Simulation summary

According to r²SCAN, ErAgSi (space group P-62m) has a ΔE_f of -0.64 eV per atom. At the r²SCAN+rVV10 level, SrAgBi (space group Pnma) shows a ΔE_f of -0.71 eV per atom. According to HSE06+SOC, electrons in InSiS3 (space group P-31m) has a maximum PF/τ at 300 K of 8.1 ×10¹⁰ W/(m K² s), a maximum PF/τ at 600 K of 24 ×10¹⁰ W/(m K² s) and a maximum PF/τ at 900 K of 41 ×10¹⁰ W/(m K² s). According to r²SCAN+SOC, an AuCu2InSn4(10-10) slab (space group P-3m1, no. 164) (film thickness 11.3 Å) has an electron work function of 4.22 eV. According to r²SCAN+rVV10, Mg(OH)2 on Sb2Te3 has an interlayer binding energy of 13.0 meV/Å², a d_int of 2.56 angstrom and an interface dipole energy of -0.211 eV. At the r²SCAN level, HfTi5In6 (space group Immm, no. 71) shows a nearest-neighbour Ti–Ti distance of 2.97 angstrom, a nearest-neighbour In–In distance of 2.98 angstrom and a NN Hf–Ti separation of 3.02 angstrom. According to MS1, MgCdS2 (space group P3m1, no. 156) (+2% biaxial strain parallel to (10-10), zero out-of-plane strain) has an electron effective mass m* of 0.22 m_0. At the GGA-PBEsol level, Sr4PBiO (space group I4mm, no. 107) shows a shear modulus (VRH average) of 28.48 GPa, a Young's modulus (Voigt–Reuss–Hill average) of 70.35 GPa, an elastic stiffness constant C11 of 87.63 GPa, an elastic stiffness constant C12 of 27.85 GPa and an elastic stiffness constant C13 of 22.71 GPa. According to r²SCAN, Ti2Mo5 (space group R-3m, no. 166) (remark: metallic, and in good metals electrons carry most of the heat) has a bulk/shear modulus ratio of 2.99, a speed of longitudinal sound waves of 6.03 km s⁻¹, a transverse elastic wave velocity v_t of 2.90 km s⁻¹, an average sound velocity of 3.26 km s⁻¹, a Debye characteristic temperature of 388 K and a minimum lattice thermal conductivity of 1.1 W/(m K). At the r²SCAN level, ScPt9Ga2 (space group P4/mmm, no. 123) shows a 4p orbital population per Ga atom (occupied states) of 2.1 and a DOS-weighted average of E − E_F over occupied Ga 4p states of -5.00 eV. According to a dielectric-dependent hybrid+SOC, the interface of LaScO3 with Sr0.5Pb0.5Sn0.75Ge0.25O3 (substrate: PbHf0.25Sn0.75O3(001)) has a VBM of LaScO3 relative to Sr0.5Pb0.5Sn0.75Ge0.25O3 of -0.463 eV, a computed bandgap of LaScO3 of 6.138 eV and a computed bandgap of Sr0.5Pb0.5Sn0.75Ge0.25O3 of 2.765 eV. According to GGA-PBEsol, Nb4Ag (space group Fmmm, no. 69) has a volume per atom of 17.3 Å³/atom. At the r²SCAN+rVV10 with HSE06 band edges level, P63/mmc BaNiO3(11-20) on P-4m2 HgCdTe2(100) [zincblende (110)] shows a VBM of BaNiO3 relative to HgCdTe2 of -2.05 eV and a CBM of BaNiO3 relative to HgCdTe2 of 0.71 eV. At the r²SCAN level, Y5GeSe4 (space group Immm, no. 71) shows a NN Y–Ge separation of 2.84 angstrom and a NN Y–Se separation of 2.89 angstrom. At the HSE level, Au2InBi (space group R-3m, no. 166) shows a computed band gap including spin-orbit coupling of 0.00 eV. According to r²SCAN, KIr2As2 (space group I4/mmm, no. 139) has a ratio of absorption cross-section to particle volume for a small sphere suspended in water at wavelengths of 400 to 700 nm of 13 μm²/μm³ and a ratio of absorption cross-section to particle volume for a small sphere suspended in water at wavelengths of 700 to 1350 nm of 5.3 μm²/μm³. At the r²SCAN level, Y2MgAl3 (space group P63/mmc) shows a modulus of rigidity of 50.6 GPa, a Young's modulus of 123 GPa, a Poisson's ratio ν of 0.21, a mass density of 3.67 g/cm3, a bulk modulus (K) of 71.5 GPa and a universal anisotropic index of 0.08. According to HISS, TaHfSi (space group Fmmm, no. 69) has a mean density of states in a window of roughly ±0.2 eV centred on E_F of 0.430 states/eV per atom. According to r²SCAN, Sc3HfZn4 (space group P4/mmm, no. 123) has a phonon-limited basal-plane resistivity at 300 K of 29.30 micro-ohm cm, a phonon contribution to the c-axis resistivity at 300 K of 56.24 micro-ohm cm, an electron-phonon coupling strength λ of 0.290 and an electron mean free path λ (300 K) of 4.697 nm. At the mBEEF level, FePdNi (space group I4mm, no. 107) shows a volume per atom of 12.5 Å³/atom. At the r²SCAN level, BaSr7Cr8O32 (space group P1, no. 1) shows a modulus of rigidity of 28 GPa and a Young's modulus of 72 GPa. At the r²SCAN with HSE06 band edges level, the S_Ga defect in GaPSeS3 (space group P1, no. 1) (in the growth regime where the defect forms most readily) shows a formation energy (charge +3, Fermi level at VBM) of 1.54 eV, a formation energy (charge +2, Fermi level at VBM) of 1.30 eV, a formation energy (charge +1, Fermi level at VBM) of 1.51 eV, a formation energy (charge 0, Fermi level at VBM) of 2.23 eV and a formation energy (charge -1, Fermi level at VBM) of 3.47 eV. At the r²SCAN level, Y2AgSi3 (space group Imm2, no. 44) shows a D(E_F) of 0.31 per eV per atom. According to GAM, Hf2Pt6B (space group Fm-3m, no. 225) (constrained to the Ti2Pt6B lattice) has a mean density of states in a window of roughly ±0.2 eV centred on E_F of 0.974 states/eV per atom.